Compound; Symmetry; Method; Calculated band gap [eV]
PuMoN3; P21/m; HSE06; 0.70